Computed values

Formula & Space group & System & Theory & Hole effective mass mh* harmonically averaged over directions [m_e] \\
\hline
Sr2InO3F & P4/nmm & - & GGA-PBEsol & 0.844 \\
C11H12FIN4O3 & P1, triclinic & P = 1 GPa & LDA & 2.071 \\